Rb₃La₂CeS₆ in C2/m, #12
functional: r²SCAN+rVV10
depth of the opposite-spin VBM below the overall VBM: 2.02 eV
opposite-spin CBM relative to the overall CBM: 0.05 eV

MoO(PO₄) in P4/n, #85
functional: r²SCAN+U+rVV10
depth of the opposite-spin VBM below the overall VBM: 1.59 eV
opposite-spin CBM relative to the overall CBM: 0.57 eV

K₂NaPu₃O₁₂ in R3̄m, #166
functional: r²SCAN+U
depth of the opposite-spin VBM below the overall VBM: 0.08 eV
opposite-spin CBM relative to the overall CBM: 0.10 eV

OsOF₅ in Pna2₁, #33
functional: r²SCAN+rVV10
depth of the opposite-spin VBM below the overall VBM: 2.03 eV
opposite-spin CBM relative to the overall CBM: 0.05 eV

CaVSi₂O₇ in C2, #5
functional: r²SCAN+U
depth of the opposite-spin VBM below the overall VBM: 1.02 eV
opposite-spin CBM relative to the overall CBM: 0.83 eV

Rb₃Ca(AsO₄)₂ in C2/m, #12
functional: r²SCAN
depth of the opposite-spin VBM below the overall VBM: 0.02 eV
opposite-spin CBM relative to the overall CBM: 3.53 eV

NaNp₂F₉ in Pnma, #62
functional: r²SCAN+U
depth of the opposite-spin VBM below the overall VBM: 1.96 eV
opposite-spin CBM relative to the overall CBM: 0.97 eV

BaGdF₅ in C2/c, #15
functional: r²SCAN
depth of the opposite-spin VBM below the overall VBM: 0.34 eV
opposite-spin CBM relative to the overall CBM: 1.21 eV

EuH₂SiO₄ in I4̄2d, #122
functional: r²SCAN
depth of the opposite-spin VBM below the overall VBM: 5.27 eV
opposite-spin CBM relative to the overall CBM: 0.26 eV

RbCo₂PdBr₈ in P1̄, #2
functional: r²SCAN+U+rVV10
depth of the opposite-spin VBM below the overall VBM: 0.37 eV
opposite-spin CBM relative to the overall CBM: 0.23 eV

Na₆CoF₈ in Fm3̄m, #225
functional: r²SCAN+U
depth of the opposite-spin VBM below the overall VBM: 0.74 eV
opposite-spin CBM relative to the overall CBM: 0.53 eV

In₂UI₄Cl₂ in C2/m, #12
functional: r²SCAN+rVV10
depth of the opposite-spin VBM below the overall VBM: 0.60 eV
opposite-spin CBM relative to the overall CBM: 0.86 eV

Np(SeO3)2 in P21/c
functional: r²SCAN+U
depth of the opposite-spin VBM below the overall VBM: 0.37 eV
opposite-spin CBM relative to the overall CBM: 0.93 eV

Co₂Mn₃Fe(PO₄)₆ in P1, #1
functional: r²SCAN+U
depth of the opposite-spin VBM below the overall VBM: 0.79 eV
opposite-spin CBM relative to the overall CBM: 0.37 eV